Computed values

MgAu<sub>2</sub>SnTe<sub>4</sub> in I-4
functional: SevenNet-l3i5 (machine-learned potential)
volume of the conventional unit cell (Z = 2): 540.2 Å³
volume per atom: 33.76 Å³

Ca<sub>4</sub>AsSeSCl in I-4m2
functional: r2SCAN+D3(BJ)
volume of the conventional unit cell: 394.9 Å³
number of atoms in the cell: 16
volume per atom: 24.68 Å³